First-principles data

| crystal | symmetry | method | square of the largest thickness-shear coupling factor k [%] | maximum effective transverse piezoelectric coefficient e_31,f [C/m2] | (e_31,f²/ε)_max [GPa] |
|---|---|---|---|---|---|
| InAlP2 | P-4m2, No. 115 | r2SCAN meta-GGA | 0.0 | 0.03 | 0 |
| Mg(IO3)2 | P21, No. 4 | r2SCAN meta-GGA | 29.3 | 0.28 | 0.9 |
| Cu4SnP10 | R3m, No. 160 | r2SCAN meta-GGA | 0.2 | 0.29 | 0.64 |
| tetragonal PbTeO3 | - | r2SCAN meta-GGA | 2.9 | 0.59 | 1.4 |
| Ba2MgSb2 | Cmc21, No. 36 | r2SCAN+rVV10 and r2SCAN | 7.8 | 0.58 | 2.5 |
| Mg2ZrSnO6 | R3, No. 146 | r2SCAN meta-GGA | 1.2 | 0.65 | 3.3 |
| half-Heusler HfCoBi | F-43m | r2SCAN meta-GGA | 2.9 | 0.84 | 3.0 |